1. SrPbF6 [R-3m]: PBEsol (remark: doubtful: the cell is unstable against strain in DFT) elastic constant C11 59.28 GPa, elastic constant C12 72.26 GPa, elastic constant C13 36.23 GPa, elastic constant C33 129.5 GPa, elastic constant C44 7.55 GPa
2. Y6In5Ga [Cmmm]: r2SCAN (remark: metallic, and in good metals electrons carry most of the heat) Pugh's ratio B/G 2.60, longitudinal elastic wave velocity (v_l) 3.86 km/s, shear sound velocity 1.95 km/s, average elastic wave velocity v_m 2.19 km/s, T_Debye 220 K, minimum lattice thermal conductivity 0.49 W/mK
3. Ba2AgIn3Ge4 [P-4m2]: r2SCAN λ_dip (reflectance) 680 nm, reflectance at the dip 52 %
4. CsB3O5 [P212121]: r2SCAN C11 39.4 GPa, C12 6.2 GPa, C13 31.4 GPa, C22 101 GPa, C23 19.8 GPa, C33 29.3 GPa